- monoclinic MoPdTe4 [Cm]: r2SCAN+rVV10 conventional cell volume (Z = 2) 303.5 Å³
- SrCu2GaSi [Imm2]: r2SCAN meta-GGA conventional cell volume (Z = 2) 180.8 Å³